formula & space group & case & method & remark & result \\
\hline
K$_4$Os$_2$OCl$_{10}$ & I4/mmm & - & r²SCAN+rVV10 & - & average volume of potassium atoms by Bader partitioning 20.5 Å3; average volume of osmium atoms by Bader partitioning 13.4 Å3; average volume of oxygen atoms by Bader partitioning 11.8 Å3; average volume of chlorine atoms by Bader partitioning 29.0 Å3 \\
CrSnS3 & P21/m & - & r²SCAN+rVV10 & - & average volume of chromium atoms by Bader partitioning 10.0 Å3; average volume of tin atoms by Bader partitioning 17.4 Å3; average volume of sulfur atoms by Bader partitioning 24.8 Å3 \\
ScNbFe$_4$ & F-43m & - & r²SCAN & - & NN Fe–Fe separation 2.46 Å; nearest-neighbour bond length d(Nb–Fe) 2.89 Å; nearest-neighbour bond length d(Sc–Fe) 2.89 Å \\
Pb$_3$Cd$_2$S$_5$ & C2/m & point defect $\mathrm{Ga_{Pb}}$ (site 1 of 2), 1 out of 9 & r²SCAN & - & substitution energy E$_{sub}$ 1.08 eV \\
Cs$_3$Mg$_2$Cl$_7$ & I4/mmm & - & r²SCAN+rVV10 and r²SCAN & - & Fröhlich coupling constant α for electrons 3.09; electron polaron binding energy E$_p$ 95 meV; polaronic electron mass 0.85 m0; average LO phonon energy 29 meV \\
CsRb3In2Br6 & C2/m & - & r²SCAN+rVV10 & - & cesium electric field gradient (V$_{zz}$) -2.00 ×10²¹ V/m²; Cs quadrupolar asymmetry parameter η$_Q$ 0.25; magnitude of C$_Q$(Cs) 0.166 MHz; highest Cs NQR frequency 0.035 MHz; indium electric field gradient (V$_{zz}$) -0.60 ×10²¹ V/m²; In quadrupolar asymmetry parameter η$_Q$ 0.52 \\
cubic HfRu(110) with a tetragonal CoPt(100) overlayer & - & - & r²SCAN+rVV10 & - & work of interfacial separation 4.89 J/m2; closest atomic contact across the interface 2.62 Å; contact potential difference Φ(CoPt) − Φ(HfRu) 0.24 eV \\
Ni$_3$IrPt$_4$ & I4/mmm & - & MS0 & doubtful: it includes the strain energy of another functional's geometry & formation energy -0.14 eV/atom \\